DFT results

Formula & Symmetry & Case & Theory & Mean density of states in a window of roughly ±0.4 eV centred on E$_F$ [states/eV per atom] & Spin polarization near the Fermi level [%] & Cell spin magnetic moment [Bohr magnetons] & Maximum local spin moment [Bohr magnetons] \\
\hline
Y3Mn2Ge7 & P2/m & neutral Y-on-Mn antisite, 24-atom cell & HISS & 0.319 & -4.57 & 7.448 & 3.600 \\